When Ag5Sc2F12 (C2/m) is calculated with r2SCAN shifted to the HSE06 gap, the refractive index at 589 nm (along b) is 1.82, the refractive index at 589 nm (at 9° from a) is 1.67 and the refractive index at 589 nm (nearly perpendicular to the ab plane) is 2.00.
We ran r2SCAN+rVV10 shifted to the HSE06 gap on Nb2Te9 (P-1) and found that its refractive index at 589 nm (at 21° from a) is 3.74, its refractive index at 589 nm (nearly perpendicular to the ac plane) is 3.63 and its refractive index at 589 nm (at 25° from c) is 3.77.
When SiP2O7 (silicon pyrophosphate) (P6_3/m) is calculated with r2SCAN shifted to the HSE06 gap, the refractive index at 589 nm (across c) is 1.59 and the refractive index at 589 nm (along c) is 1.57.
When NaCu2AsS4 (I-42m) is calculated with r2SCAN shifted to the HSE06 gap, the refractive index at 589 nm (across c) is 3.35 and the refractive index at 589 nm (along c) is 3.37.
When Na2SnTeS4 (I-4) is calculated with r2SCAN+rVV10 shifted to the HSE06 gap, the refractive index at 589 nm (across c) is 3.08 and the refractive index at 589 nm (along c) is 2.39.
When Cu2FeInS4 (I-42m) is calculated with r2SCAN shifted to the HSE06 gap, the refractive index at 589 nm (across c) is 4.08 and the refractive index at 589 nm (along c) is 4.73.
When Rb2SmTmS4 (P2/m) is calculated with r2SCAN+rVV10 shifted to the HSE06 gap, the refractive index at 589 nm (perpendicular to the ab plane) is 2.18, the refractive index at 589 nm (along b) is 2.29 and the refractive index at 589 nm (along a) is 2.30.
We ran r2SCAN shifted to the HSE06 gap on Na4PtSc3O8 (C2/m) and found that its refractive index at 589 nm (nearly perpendicular to the ab plane) is 1.93, its refractive index at 589 nm (along b) is 2.12 and its refractive index at 589 nm (at 5° from a) is 2.23.
When CaGe2NbO7 (C2) is calculated with r2SCAN shifted to the HSE06 gap, the refractive index at 589 nm (at 18° from a) is 2.03, the refractive index at 589 nm (along b) is 2.17 and the refractive index at 589 nm (at 28° from c) is 2.33.
When Cs2TlTiCl6 (P-1) is calculated with r2SCAN+U+rVV10 shifted to the HSE06 gap, the refractive index at 589 nm (at 28° from c) is 1.84, the refractive index at 589 nm (at 37° from a) is 1.85 and the refractive index at 589 nm (at 57° from b) is 1.86.
We ran r2SCAN+rVV10 shifted to the HSE06 gap on Cs2UO2Cl4 (cesium uranyl chloride) (C2/m) and found that its refractive index at 589 nm (at 44° from c) is 1.73, its refractive index at 589 nm (at 33° from a) is 1.76 and its refractive index at 589 nm (along b) is 1.77. Experiment gives it a refractive index of 1.687 (at 589 nm, greatest principal value).
We ran r2SCAN+rVV10 shifted to the HSE06 gap on KNdSiS4 (P2_1) and found that its refractive index at 589 nm (nearly perpendicular to the ab plane) is 2.21, its refractive index at 589 nm (along b) is 2.24 and its refractive index at 589 nm (at 7° from a) is 2.30.
When C4H10N4Na2O7 (P-1) is calculated with r2SCAN+rVV10 shifted to the HSE06 gap, the refractive index at 589 nm (at 7° from c) is 1.57, the refractive index at 589 nm (at 44° from b) is 1.61 and the refractive index at 589 nm (at 38° from a) is 1.86.
When Na2PbP2O7 (P-1) is calculated with r2SCAN shifted to the HSE06 gap with spin–orbit coupling, the refractive index at 589 nm (at 23° from c) is 1.69, the refractive index at 589 nm (at 29° from a) is 1.70 and the refractive index at 589 nm (at 44° from b) is 1.71.
We ran r2SCAN shifted to the HSE06 gap on EuZnB5O10 (P21/c) and found that its refractive index at 589 nm (along a) is 1.79, its refractive index at 589 nm (perpendicular to the ab plane) is 1.81 and its refractive index at 589 nm (along b) is 1.82.
We ran r2SCAN+U shifted to the HSE06 gap on MgCo4O8 (C2/m) and found that its refractive index at 589 nm (nearly perpendicular to the ab plane) is 2.34, its refractive index at 589 nm (along b) is 2.90 and its refractive index at 589 nm (at 3° from a) is 2.95.
We ran r2SCAN+rVV10 shifted to the HSE06 gap on Cs3BaCa2Cl9 (P-3m1) and found that its refractive index at 589 nm (across c) is 1.65 and its refractive index at 589 nm (along c) is 1.66.
We ran r2SCAN+rVV10 shifted to the HSE06 gap on Cs6Ag2Br3Cl (C2/m) and found that its refractive index at 589 nm (at 34° from c) is 1.99, its refractive index at 589 nm (at 48° from a) is 2.09 and its refractive index at 589 nm (along b) is 2.15.
When La2WN4 (Fddd) is calculated with r2SCAN shifted to the HSE06 gap, the refractive index at 589 nm (along a) is 2.68, the refractive index at 589 nm (along b) is 2.75 and the refractive index at 589 nm (along c) is 2.62.
When C13H10N2O3 (P-1) is calculated with r2SCAN+rVV10 shifted to the HSE06 gap, the refractive index at 589 nm (at 45° from b) is 1.63, the refractive index at 589 nm (at 47° from a) is 1.96 and the refractive index at 589 nm (at 44° from c) is 2.32.
We ran r2SCAN shifted to the HSE06 gap on CuZn2WO6 (P2_1/c) and found that its refractive index at 589 nm (at 42° from c) is 2.26, its refractive index at 589 nm (along b) is 2.42 and its refractive index at 589 nm (at 11° from a) is 2.49.
We ran r2SCAN shifted to the HSE06 gap on NaNb13O33 (C2/m) and found that its refractive index at 589 nm (at 5° from a) is 2.17, its refractive index at 589 nm (along b) is 2.23 and its refractive index at 589 nm (nearly perpendicular to the ab plane) is 2.26.
When PrGdZn2As2O2 (P4mm) is calculated with r2SCAN shifted to the HSE06 gap, the refractive index at 589 nm (across c) is 3.40 and the refractive index at 589 nm (along c) is 3.11.
When BiMgSc2O6 (R3) is calculated with r2SCAN shifted to the HSE06 gap, the refractive index at 589 nm (across c) is 2.43 and the refractive index at 589 nm (along c) is 2.07.
When RbLaHgTe3 (Cmcm) is calculated with r2SCAN+rVV10 shifted to the HSE06 gap, the refractive index at 589 nm (along a) is 3.10, the refractive index at 589 nm (along b) is 2.96 and the refractive index at 589 nm (along c) is 3.22.
We ran r2SCAN shifted to the HSE06 gap on RbInHfF6 (P-31c) and found that its refractive index at 589 nm (across c) is 1.64 and its refractive index at 589 nm (along c) is 1.88.
We ran r2SCAN shifted to the HSE06 gap on Na4TlRh3O8 (R-3m) and found that its refractive index at 589 nm (across c) is 2.51 and its refractive index at 589 nm (along c) is 2.10.
We ran r2SCAN+U shifted to the HSE06 gap on Cs2MoF7 (C2/c) and found that its refractive index at 589 nm (at 5° from a) is 1.61, its refractive index at 589 nm (along b) is 1.62 and its refractive index at 589 nm (nearly perpendicular to the ab plane) is 1.65.
We ran r2SCAN+rVV10 shifted to the HSE06 gap on CsRbCa2Sb2 (P4mm) and found that its refractive index at 589 nm (across c) is 2.81 and its refractive index at 589 nm (along c) is 2.83.
When In2(C2O4)3·6H2O (P21/c) is calculated with r2SCAN+rVV10 shifted to the HSE06 gap, the refractive index at 589 nm (along b) is 1.53, the refractive index at 589 nm (at 38° from c) is 1.62 and the refractive index at 589 nm (at 31° from a) is 1.73.
When MnVSbO6 (Pbcn) is calculated with r2SCAN+U shifted to the HSE06 gap, the refractive index at 589 nm (along a) is 2.68, the refractive index at 589 nm (along b) is 2.32 and the refractive index at 589 nm (along c) is 2.52.
We ran r2SCAN+U shifted to the HSE06 gap on FeRuO4 (P21/c) and found that its refractive index at 589 nm (along b) is 3.61, its refractive index at 589 nm (at 42° from a) is 3.49 and its refractive index at 589 nm (at 19° from c) is 3.83.